DFT results

r2SCAN+rVV10 with HSE06 band edges predicts that Al on Ga's site in Ga7AlSb8 (F-43m) (site 24g at 0.0 0.25 0.25, in the growth that favours it most) has a formation energy E_f of the defect with charge 0 for a Fermi level at the top of the valence band of 0.04 eV.

r2SCAN+rVV10 with HSE06 band edges predicts that antisite silver on the cadmium sublattice in tetragonal AgCd2InS4 (No. 121) (in the growth that favours it most) has a formation energy E_f of the defect with charge -1 for a Fermi level at the top of the valence band of 1.39 eV.